| formula | space group | functional | remark | total magnetic moment per formula unit [μB] |
|---|---|---|---|---|
| HgTi | P4/nmm | r2SCAN+SOC | other calculations of this phase find no net moment | 0.50 |
| In4PdCe | Cmcm | PBEsol+D3(BJ) | other calculations of this phase find no net moment | 0.86 |
| Ac2PI | R-3m | DFT-r2SCAN | - | 0.00 |
| TiAlKO4 | Pnn2 | DFT-r2SCAN | - | 0.00 |
| AlInSe3 | R3m | DFT-r2SCAN | - | 0.00 |
| VMn3In2C2 | P3m1 | optPBE-vdW | another spin order may be lower | 6.97 |
| YMgAu | P-62m | DFT-r2SCAN | - | 0.00 |
| Y2MnCrO6 | P21/c | DFT-r2SCAN | the magnetic order is undecided | 0.00 |
| Sm6BeI12 | R-3 | DFT-r2SCAN | 4f moments left out | 0.00 |
| Mn3BaO4 | R-3c | PBE+U | - | 0.00 |
| K2NiF4-type K2CoF4 | I4/mmm | DFT-HSE06 | other calculations of this phase find no net moment | 3.00 |
| ScNa3Br6 | P2_1/c | DFT-HSE06 | - | 0.00 |
| NiFeSb | P-62m | MS-PBEl | not the ground state | 2.29 |
| NiCoZr4 | I422 | DFT-r2SCAN | - | 0.00 |
| FeV2 | I4/mmm | DFT-r2SCAN | doubtful | 0.26 |
| BiZnF7 | Imma | r2SCAN+rVV10 | - | 0.00 |